r²SCAN gives Ca2Mg(CO3)3 (P31c) a C_V at 50 K of 36 J/(mol K), a C_V at 100 K of 105 J/(mol K), a C_V at 200 K of 188 J/(mol K), a C_V at 298 K of 232 J/(mol K), a C_V at 600 K of 309 J/(mol K) and a C_V at 1000 K of 345 J/(mol K).
r²SCAN+rVV10 predicts that LaYIn2Se4 (P2/m) has a C_V at 50 K of 106.4 J/(mol K), a C_V at 100 K of 163.2 J/(mol K), a C_V at 200 K of 188.8 J/(mol K), a C_V at 298 K of 194.4 J/(mol K), a C_V at 600 K of 198.4 J/(mol K) and a C_V at 1000 K of 199.2 J/(mol K).
r²SCAN+U predicts that YNi2SbO6 (R3) has a C_V at 50 K of 22 J/(mol K), a C_V at 100 K of 72 J/(mol K), a C_V at 200 K of 151 J/(mol K), a C_V at 298 K of 192 J/(mol K), a C_V at 600 K of 232 J/(mol K) and a C_V at 1000 K of 243 J/(mol K).
r²SCAN+rVV10 gives TiF4 (C2/c) a C_V at 50 K of 22.5 J/(mol K), a C_V at 100 K of 50.5 J/(mol K), a C_V at 200 K of 82.5 J/(mol K), a C_V at 298 K of 98.5 J/(mol K), a C_V at 600 K of 116.0 J/(mol K) and a C_V at 1000 K of 121.5 J/(mol K). In experiments on TiF4 (Pnma), the heat capacity is 114.3 J/(mol K) (298.15 K).
r²SCAN predicts that Na2ZnGe2S6 (Cc) has a C_V at 50 K of 75 J/(mol K), a C_V at 100 K of 151 J/(mol K), a C_V at 200 K of 222 J/(mol K), a C_V at 298 K of 248 J/(mol K), a C_V at 600 K of 267 J/(mol K) and a C_V at 1000 K of 272 J/(mol K).
r²SCAN gives RbPO2F2 (Pnma) a C_V at 50 K of 49.8 J/(mol K), a C_V at 100 K of 70.8 J/(mol K), a C_V at 200 K of 94.2 J/(mol K), a C_V at 298 K of 109.8 J/(mol K), a C_V at 600 K of 133.2 J/(mol K) and a C_V at 1000 K of 142.8 J/(mol K).
r²SCAN+U gives MnInGaF6 (P312) a C_V at 50 K of 59.4 J/(mol K), a C_V at 100 K of 108.0 J/(mol K), a C_V at 200 K of 169.2 J/(mol K), a C_V at 298 K of 194.4 J/(mol K), a C_V at 600 K of 216.0 J/(mol K) and a C_V at 1000 K of 221.4 J/(mol K).
r²SCAN gives CuAu-ordered InGaP2 a C_V at 50 K of 24.0 J/(mol K), a C_V at 100 K of 48.8 J/(mol K), a C_V at 200 K of 78.0 J/(mol K), a C_V at 298 K of 88.8 J/(mol K), a C_V at 600 K of 96.8 J/(mol K) and a C_V at 1000 K of 98.8 J/(mol K).